DFT results

scheelite scandium vanadate (ion: Cu, by: interstitial, directions: 1) was studied in a search for hops corrected in HSE06 (with a learned potential, which alone relaxed some or all structures), where its copper interstitial migration energy along the most favorable pathway (HSE06) equals 1.48 eV.

TiHf$_{3}$Se$_{5}$Te$_{3}$ in #156 was studied in MN15-L, where its electronic DOS in a window of about ±0.4 eV centered on the Fermi energy equals 0.258 states/eV per atom.

Within r²SCAN, dicalcium cuprate (Ca$_{2}$CuO$_{3}$) in #71 is found to have a net magnetic moment μ of 0.00 μB/atom.

the CsPO$_{2}$S(010) surface in #2 (S-terminated, with Cs beneath, from the bulk band edges) was studied in HSE06, where its surface electron affinity (EA) equals 0.58 eV.

Within r2SCAN with HSE06 band edges, a vacancy on the phosphorus sublattice in SrLi$_{4}$P$_{2}$ in #166 (Δμ at the growth limit of lowest defect ΔH$_{f}$) (remark: further charges may be stable) is found to have an E$_{form}$ (E$_{F}$ at midgap) of 0.13 eV.

gadolinium pyrogermanate (Gd$_{2}$Ge$_{2}$O$_{7}$) in #12 was studied in HSE06, where its electronic contribution to the dielectric constant equals 3.21, its refractive index equals 1.79, its birefringence δ equals 0.053, its R (below E$_{g}$) equals 0.080 and its electronic contribution to the polarizability equals 16.2 Å³ per formula unit. In the lab, Gd2Ge2O7 (phase not stated) shows a refractive index of 1.922.

Within r2SCAN+U, FeMnLiO$_{4}$ in #74 is found to have a largest phonon frequency in the Brillouin zone of 682 cm-1, a frequency of the uppermost LO branch as q → 0 of 670 cm-1, a ⟨ω$_{ph}$⟩ of 404 cm-1, a Debye temperature from the mean phonon frequency of 775 K, a widest phononic band gap of 0 cm-1 and a zero-point vibrational energy (ZPVE) of 75.2 meV/atom.

Pt$_{2}$CoRb$_{2}$S$_{4}$ in #12 was studied in r2SCAN+rVV10, where its conduction-band effective mass equals 3.30 m₀.

Within r²SCAN, AlNiNd in #189 is found to have a neodymium phonon band centre of 100 cm-1, a nickel phonon band centre of 130 cm-1 and an aluminum phonon band centre of 240 cm-1.

Within r2SCAN+rVV10, Sn$_{3}$HfS$_{7}$Se in #156 is found to have a computed min. direct gap of 1.607 eV.

ZnNi$_{4}$La$_{2}$As$_{3}$ in #115 was studied in r²SCAN, where its ⟨ε$_{2}$^inter⟩ (800–2500 nm) equals 26.

Within r2SCAN+SOC, a neutral vacancy on the lanthanum sublattice in Sc$_{2}$LaNO$_{2}$ in #164 (54 atoms per supercell) is found to have an electronic DOS in a window of about ±0.4 eV centered on the Fermi energy of 0.243 states/eV per atom.

Within r2SCAN+rVV10, cubic LaNi$_{2}$(110) on top of rhombohedral BaTiO$_{3}$(11$\bar{2}$0) (remark: this method failed a lab check: work of separation) is found to have an interface separation energy of 1.62 J/m².

fcc Pd(100)/cubic ZnGa$_{2}$O$_{4}$(100) was studied in r2SCAN+rVV10 with HSE06 band edges (remark: this method failed a lab check: a barrier's change between two metals on one substrate), where its barrier height Φ$_{Bp}$ equals 3.10 eV.

Within r2SCAN shifted to the HSE06 gap, Zn$_{4}$Er$_{8}$Ba$_{5}$O$_{21}$ in #87 is found to have a refractive index n (λ → ∞) of 1.97, an electronic contribution to the dielectric constant of 3.90, a real part of the complex refractive index at 589 nm of 2.01, a static electronic birefringence of 0.010, a birefringence at 589 nm of 0.010 and an Abbe number (ν$_{d}$) of 43.

AlCoMn$_{2}$ in #216 was studied in r²SCAN, where its cobalt site moment equals 1.47 μ_B.

NiIr3Ga3 in Cmmm was studied in r²SCAN, where its electronic density of states N(E$_{F}$) with SO coupling equals 0.46 per eV per atom.

FeRhTeO6 in P42nm was studied in HSE06, where its electronic contribution to the dielectric constant equals 5.64, its refractive index equals 2.38, its birefringence δ equals 0.223, its R (below E$_{g}$) equals 0.166 and its electronic contribution to the polarizability equals 14.2 Å³ per formula unit.

Mn2PdTe6 in P-31m was studied in r2SCAN+rVV10, where its logarithmic derivative of the magnetic moment with respect to volume equals 0.60 and its bulk modulus B equals 38.4 GPa.

AgBaB$_{9}$O$_{15}$ in #161 was studied in r²SCAN, where its minimum B–O interatomic distance equals 1.35 angstrom, its minimum Ag–O interatomic distance equals 2.43 angstrom and its minimum Ba–O interatomic distance equals 2.83 angstrom.

AuLuSSe in #166 was studied in LDA, where its mean atomic volume equals 21.0 Å^3/atom.

Within r²SCAN, Ni$_{2}$Co$_{3}$ in #166 is found to have a shear modulus of 107 GPa, an elastic modulus (E) of 276 GPa, a negative ratio of transverse to axial strain of 0.29, a crystal density of 9.20 g/cm3, a bulk modulus B of 224 GPa and a universal anisotropy index (5G_V/G$_{R}$ + K$_{V}$/K$_{R}$ − 6) of 1.2.

ReCu$_{3}$Sr$_{4}$O$_{12}$ in #139 was studied in r2SCAN+U, where its crystal density equals 6.47 g/cm3 and its density of states at the Fermi level equals 0.243 per eV per atom.

Cu$_{3}$SrBaO$_{5}$ in #38 (-3% biaxial strain parallel to (001)) was studied in r²SCAN (remark: without LO-TO splitting), where its highest phonon wavenumber at q = 0 (without LO–TO splitting) equals 598 cm-1.

Within r²SCAN, Co$_{2}$TiMg in #225 is found to have a R at λ = 450 nm of 55 %, a R at λ = 550 nm of 52 %, a R at λ = 633 nm of 51 % and a R at λ = 650 nm of 52 %.

Within r²SCAN, spinel cadmium indate in #227 (-1% axial strain in the [001] direction) is found to have a lowest ω$_{opt}$(Γ) (< 0 if imaginary) of 84.44 cm-1.

BiCs$_{3}$Sb$_{2}$O$_{6}$ in #164 was studied in r²SCAN, where its effective hole mass parallel to the ab plane equals 0.39 m₀ and its m$_{h}$* along c equals 0.44 m₀.

TlBS$_{2}$ in #166 (temperature: 300 K) was studied in r²SCAN, where its κ$_{lat}$ equals 0.85 W/m·K, its monoisotopic lattice thermal conductivity equals 0.86 W/m·K, its κ$_{L}$ at 100 nm grain size equals 0.79 W/m·K, its lattice thermal diffusivity (D$_{lat}$) equals 0.54 mm²/s, its C$_{V}$ equals 1.56 MJ/(m³ K) and its mode-heat-capacity-weighted average anharmonic linewidth as a percentage of frequency equals 3.4.

Within HSE06, Ir$_{4}$La$_{2}$GeSi$_{3}$ in #115 is found to have a computed energy band gap of 0.00 eV.

Within r2SCAN+rVV10, a Sn(100) coating on Sr-terminated SrZrO$_{3}$(101) (remark: this method failed a lab check: a work of adhesion's change between two substrates) is found to have a work of interfacial separation per unit area of 0.64 J/m², a work of adhesion (limited to the metal's work of cohesion) of 0.64 J/m² and a wetting angle θ of 86 °.

In$_{3}$Ru in #136 (+0.5% axial strain in the [100] direction) was studied in r²SCAN, where its energy difference ΔE with respect to the unstrained lattice equals 0.198 meV/atom and its uniaxial normal stress (compression negative) equals 0.600 GPa.

Within r²SCAN, ZnRuHf$_{2}$ in #123 is found to have a color coordinate L* of 78, a color coordinate a* of 0.00, a b* of 3 and a chroma C* of 3.